Task: estimate the MACE-MPA-0 (machine-learned potential) result for PbSiGe2 (space group P3m1).
Answer: unit cell volume 212.5 Å³, number of formula units Z 2 and volume per atom 26.56 Å³

Task: estimate the r²SCAN+rVV10 result for Pb3TeO4I2 (space group Amm2).
Answer: unit cell volume (20 atoms) 442.8 Å³ and volume per atom 22.14 Å³

Task: estimate the r2SCAN result for Au2InO4 (space group I4_1/a).
Answer: unit cell volume (Z = 4) 346.8 Å³

Q: What does SevenNet-l3i5 (machine-learned potential) give for Sr2Pt3AuGa4 (space group P-4m2)?
A: The unit cell volume (10 atoms) is 207.5 Å³.

Q: What does HSE06 give for MgNiO2 (space group P4/m)?
A: The unit cell volume (Z = 5) is 183.0 Å³.

Q: What does PET-OMat-S (machine-learned potential) give for CaCdPb (space group P-62m)?
A: The unit cell volume is 260.2 Å³ and the number of atoms in the cell is 9.

Task: estimate the HSE06 result for Ti2Pt2InBi (space group I-42d).
Answer: unit cell volume 486.1 Å³, number of atoms in the cell 24 and volume per atom 20.25 Å³

Task: estimate the PBE result for AlGa2P2As (space group Imm2).
Answer: unit cell volume (Z = 2) 260.9 Å³

Q: What does PBE give for BeZn2S2Se (space group P3m1)?
A: The unit cell volume (6 atoms) is 116.2 Å³.

Task: estimate the PBEsol result for FeMn5Pt4 (space group Amm2) (remark: doubtful).
Answer: unit cell volume (Z = 2) 267.6 Å³

Q: What does r2SCAN give for ZrPd2Zn3 (space group P6/mmm)?
A: The unit cell volume is 95.16 Å³, the number of formula units Z is 1 and the volume per atom is 15.86 Å³.

Q: What does vdW-DF3-opt2 give for TlAsO3 (space group R-3)?
A: The unit cell volume (hexagonal axes) is 488.4 Å³ and the number of atoms in the cell is 30.